When AlTi2C (space group R3m, no. 160) is calculated with r2SCAN, the CIELAB lightness L* is 73, the CIELAB a* is -1, the colour coordinate b* is 2 and the chroma C* is 2. When Zr2Si2SeS (space group P4mm, no. 99) is calculated with r2SCAN, the CIELAB lightness L* is 72, the CIELAB a* is -2, the colour coordinate b* is 1 and the chroma C* is 3. When AlMgSr (space group C2/m, no. 12) is calculated with r2SCAN, the CIELAB lightness L* is 82, the CIELAB a* is 1, the colour coordinate b* is -1 and the chroma C* is 2. We ran r2SCAN on RuNb2B2 (space group P4/mnc, no. 128) and found that its CIELAB lightness L* is 77, its CIELAB a* is 2, its colour coordinate b* is 1 and its chroma C* is 2.